Simulation summary

When p-type conduction in TlScSe2 (No. 166) is calculated with r²SCAN+SOC (remark: The undoped crystal's own electrons and holes change the coefficient by 10 μV/K or more up to 10¹⁸ per cm³ at 900 K, and the second set's often at heavier doping and lower temperature too. Those values hang on the gap, and on giving electrons and holes the same relaxation time. r2SCAN usually makes a gap too narrow. HSE06 gives these bands a gap of 0.88 eV), the Seebeck coefficient S at T = 300 K and doping concentration 1e+18 cm⁻³ is 340 μV K⁻¹, the Seebeck coefficient S at T = 300 K and doping concentration 1e+19 cm⁻³ is 157 μV K⁻¹ and the Seebeck coefficient S at T = 300 K and doping concentration 1e+20 cm⁻³ is 45 μV K⁻¹.
When Ca3Ni3Ge (No. 63) is calculated with r2SCAN, the E_f is -0.28 eV atom⁻¹.
When Zr2Mo4Ga3C3 (No. 15) is calculated with r2SCAN (remark: metallic, and in good metals electrons carry most of the heat), the B/G is 1.81, the longitudinal sound velocity is 6.28 km s⁻¹, the transverse wave speed cT is 3.54 km s⁻¹, the average elastic wave velocity vm is 3.94 km s⁻¹, the Debye temperature θD is 486 K and the minimum lattice thermal conductivity is 1.3 W/m-K.
We ran r2SCAN on Zr4C3N (R-3m) and found that its λ_dip (reflectance) is 670 nm and its dip reflectivity R_dip is 28 %.
When TiAlB4 (No. 71) is calculated with r2SCAN, the average QTAIM charge of Ti is 1.51 e, the average QTAIM charge of Al is 2.35 e and the average QTAIM charge of B is -0.96 e.
When BaSr3Bi2O (No. 107) is calculated with r²SCAN shifted to the HSE06 gap+SOC, the calculated offset of the absorption onset above the band gap is 0.08 eV, the optical absorption edge at 10 μm⁻¹ (direct transitions only) is 1.89 eV, the linear absorption coefficient (direct transitions, 589 nm) is 13 per μm and the ideal solar cell efficiency η (thickness L = 0.5 μm, direct absorption) is 22.1 %.
When C11H13F3O7 (No. 4) is calculated with r²SCAN+rVV10, the electron occupation of the 2p subshell per fluorine atom is 5.3 and the centroid of the occupied F 2p PDOS (E_VBM = 0) is -4.90 eV.
We ran rVV10 on ScSeF (C2/m) (+2.25% biaxial strain in the (001) plane) and found that its wavenumber of the lowest-lying optical phonon at the Brillouin zone centre (negative if imaginary) is 83.16 cm-1.
When KCu2TiCl8 (P-1) is calculated with r²SCAN+U+rVV10, the E_f is -1.37 eV atom⁻¹.
When Cu8Ga (No. 139) is calculated with r2SCAN, the volumetric mass density is 9.08 g/cm3, the energy above the lowest-energy combination of other phases is 5 meV per atom, the atomization energy per atom is 3.82 eV atom⁻¹ and the density of states at the Fermi level is 0.30 per eV per atom.
We ran HSE06 on a H interstitial defect (H_{i}) in AgInTeS (No. 9) and found that its (0/+) defect level above the top of the valence band is 1.14 eV and its (0/+) defect level below the bottom of the conduction band is 0.01 eV.
We ran r²SCAN+rVV10 on fluorite-type PtIn2(111) on a cubic ScPt3(110) substrate and found that its work of separation is 3.31 J/m², its shortest distance across the interface is 2.65 Å and its work function difference (PtIn2 minus ScPt3) is -0.60 eV.